Simulation summary

formula; space group; system; measured; functional; remark; result
W3NaO8; Amm2; -; -; r²SCAN; -; "density ρ 7.95 g/cm^3; ΔE vs. competing phases 60 meV atom⁻¹; atomization energy per atom 6.20 eV/atom; electronic density of states at the Fermi level N(EF) 0.23 per eV per atom"
NbLiK2Se4; Fddd; -; -; r2SCAN+rVV10; -; "density ρ 3.45 g/cm^3; ΔE vs. competing phases 9 meV atom⁻¹; atomization energy per atom 3.90 eV/atom"
Ba4RhSn; C2/c; -; -; r²SCAN; -; density ρ 5.29 g/cm^3
Pt56Ni7La; Fm-3m; -; -; r²SCAN; -; "density ρ 19.66 g/cm^3; ΔE vs. competing phases 43 meV atom⁻¹; atomization energy per atom 5.62 eV/atom; electronic density of states at the Fermi level N(EF) 1.22 per eV per atom"
In5Rh6Mn; Cmmm; -; -; r²SCAN; -; density ρ 10.7 g/cm^3
Rb4P2Se9; C2/c; -; -; r2SCAN+rVV10; -; "density ρ 3.86 g/cm^3; ΔE vs. competing phases -6 meV atom⁻¹; atomization energy per atom 3.11 eV/atom"
GaSc2B2; P-3m1; -; -; r²SCAN; -; "density ρ 4.19 g/cm^3; ΔE vs. competing phases 237 meV atom⁻¹; atomization energy per atom 5.23 eV/atom; electronic density of states at the Fermi level N(EF) 0.61 per eV per atom"
PdAlTe2; P-3m1; -; -; r2SCAN+rVV10; -; "density ρ 5.89 g/cm^3; atomization energy per atom 3.69 eV/atom; electronic density of states at the Fermi level N(EF) 0.287 per eV per atom"
InRbI4; R3c; -; -; r2SCAN+rVV10; -; density ρ 4.31 g/cm^3
InLiGe2O6; C2/c; -; -; r2SCAN+rVV10; -; "density ρ 5.04 g/cm^3; ΔE vs. competing phases 35 meV atom⁻¹; atomization energy per atom 4.89 eV/atom"
amorphous In85Si8Ga7 oxide; -; -; -; r2SCAN+rVV10; a learned potential made the glass; "density ρ 6.489 g/cm^3; E-modulus 106.781 GPa; cation coordination number (mean) 5.447; average bond length 2.116 Å; energy of formation -1.908 eV/atom"
Ti2GeWN6; P-1; -; -; r²SCAN; -; "density ρ 5.50 g/cm^3; atomization energy per atom 5.92 eV/atom; electronic density of states at the Fermi level N(EF) 0.20 per eV per atom"
amorphous S15Sb17Se68; -; -; -; r2SCAN+rVV10; -; "density ρ 4.411 g/cm^3; average bond length 2.465 Å"
PuB12; Fm-3m; +3% uniaxial strain along [001]; unstrained PuB12 (fcc, Fm-3m): density = 5.842 g/cm³; PBEsol; -; "density ρ 5.971 g/cm^3; average distance from each atom to its closest neighbor 1.789 Å; shortest B–neighbor distance in the first coordination shell 1.706 Å; distance from boron to the furthest atom in its first coordination sphere 1.791 Å; ⟨ε⊥⟩ -0.534 %"
FeWB; Pnma; -; -; r²SCAN; -; "density ρ 13.25 g/cm^3; ΔE vs. competing phases 14 meV atom⁻¹; atomization energy per atom 6.58 eV/atom; electronic density of states at the Fermi level N(EF) 0.57 per eV per atom"
Hg5Ir2; C2/m; -; -; r²SCAN; -; "density ρ 14.74 g/cm^3; average distance from each atom to its closest neighbor 2.702 Å; unit cell dimension a 13.17 Å; lattice parameter b 4.548 Å; unit-cell parameter c 5.378 Å; angle between the a and c axes of the conventional cell 104.0 degrees"